DFT results

Dy<sub>2</sub>Mn<sub>3</sub>Ni in #63 | PBE | unit cell volume (24 atoms): 402.5 Å³
CuNiSrZn in #160 | PET-OMat-S (machine-learned potential) | cell volume V (hexagonal axes, Z = 3): 244.6 Å³ | volume per atom: 20.38 Å³
Mg2Zn3O5 in I-4m2 | rigid-ion Morse (force field) | unit cell volume (20 atoms): 236.8 Å³
Hf2GeSi3 in C2 | LDA | unit-cell volume: 190.4 Å³ | number of formula units Z: 2 | volume per atom: 15.87 Å³
HgSe<sub>4</sub>Ta<sub>28</sub>Te<sub>4</sub> in #63 | r²SCAN+rVV10 | volume of the unit cell (148 atoms): 2942 Å³
WBSe3 in P-3m1 | r²SCAN+rVV10 | unit-cell volume (10 atoms): 188.7 Å³
Si<sub>2</sub>Y in #166 | r2SCAN | unit cell volume (hexagonal axes): 188.6 Å³ | number of formula units Z: 3
Ba4Pb2BiAsSb2 in Pm | PET-MAD-S 1.6 (machine-learned potential) | unit cell volume (Z = 1): 411.8 Å³
SSeTa<sub>4</sub> in #99 | rev-vdW-DF2 | unit cell volume (6 atoms): 107.3 Å³
SrIn8 in I4/mmm | PBEsol | cell volume V (Z = 2): 478.4 Å³
AgIr<sub>2</sub>Ni in #123 | PET-OMat-S (machine-learned potential) | volume of the unit cell: 57.33 Å³ | number of atoms in the cell: 4
Cd<sub>7</sub>HgS<sub>6</sub>Se<sub>2</sub> in #156 | PBEsol+U | unit cell volume: 411.6 Å³ | number of atoms in the cell: 16 | volume per atom: 25.72 Å³
Ga<sub>2</sub>InTe<sub>3</sub> in #12 | LDA | cell volume V: 720.5 Å³ | number of atoms in the cell: 24
GaGe<sub>5</sub> in #164 | LDA | volume of the unit cell: 108.7 Å³ | number of formula units Z: 1
B2 CuY | r²SCAN+rVV10 | volume of the conventional unit cell (2 atoms): 40.98 Å³ | volume per atom: 20.49 Å³
Mg2AuAg in Fm-3m | LDA | cell volume (Z = 4): 266.9 Å³ | volume per atom: 16.68 Å³
CoPtIr2Si4 in Pm | PET-OMat-S (machine-learned potential) | unit cell volume: 113.1 Å³ | number of atoms in the cell: 8
Ge<sub>3</sub>La in #166 | r2SCAN | conventional cell volume (hexagonal axes, 36 atoms): 790.6 Å³ | volume per atom: 21.96 Å³
Fe<sub>2</sub>NiPt in #10 | PBE | unit cell volume: 51.14 Å³ | number of atoms in the cell: 4 | volume per atom: 12.79 Å³
Mo<sub>2</sub>O<sub>3</sub> in #167 | r²SCAN+rVV10 | unit cell volume (hexagonal axes): 311.4 Å³ | number of atoms in the cell: 30
HfTa2N in P4/nmm | r2SCAN | cell volume: 120.8 Å³ | number of formula units Z: 2 | volume per atom: 15.11 Å³
CsMgGaBr4 in P21/m | r²SCAN+rVV10 | conventional cell volume (14 atoms): 471.1 Å³
GaO<sub>4</sub>Ta in #60 | r2SCAN | unit cell volume: 253.1 Å³ | number of formula units Z: 4
HfO<sub>8</sub>TiZr<sub>2</sub> in #166 | PBEsol | cell volume V (hexagonal axes): 372.3 Å³ | number of atoms in the cell: 36
Al<sub>3</sub>As<sub>3</sub>P<sub>2</sub>Sb<sub>2</sub> in #160 | MACE-MPA-0 (machine-learned potential) | volume of the unit cell (hexagonal axes): 774.6 Å³ | number of formula units Z: 3
ε-Au<sub>3</sub>In | PBEsol | conventional cell volume (Z = 2): 143.2 Å³
CaCdO<sub>3</sub>Zn in #11 | r2SCAN | cell volume: 144.5 Å³ | number of atoms in the cell: 12
K<sub>2</sub>MoO<sub>4</sub> in #12 | r²SCAN+rVV10 | unit-cell volume (28 atoms): 492.2 Å³
alpha-MnS in Fm-3m | r²SCAN+D4 | cell volume: 136.1 Å³ | number of formula units Z: 4 | volume per atom: 17.01 Å³
C<sub>15</sub>H<sub>12</sub>N<sub>6</sub>OPbS<sub>2</sub> in #2 | r²SCAN+rVV10 | volume of the conventional unit cell (74 atoms): 852.5 Å³
Nb2Ni3Pt in C2 | r2SCAN | unit-cell volume: 163.9 Å³ | number of formula units Z: 2 | volume per atom: 13.66 Å³
CoCu<sub>8</sub>IrNi<sub>2</sub> in #139 | PBEsol | cell volume: 272.0 Å³ | number of atoms in the cell: 24